Simulation summary

## CaIrAsO₆ [P3̄1c]
r2SCAN meta-GGA results
E_above_hull: 50 meV per atom
atomisation energy per atom: 4.90 eV atom⁻¹
ρ_calc: 6.08 g/cm³
SOC-corrected formation energy: -1.667 eV atom⁻¹

## RbIn2NpI6 [R3]
r2SCAN+U results
E_above_hull: 39 meV per atom
ρ_calc: 4.39 g/cm³

## HfTa5N6 [P-6m2]
HISS results
calculated Eg: 0.00 eV

## Sc₂ZnIn₂ [Amm2]
r2SCAN meta-GGA results
calculated Eg: 0.00 eV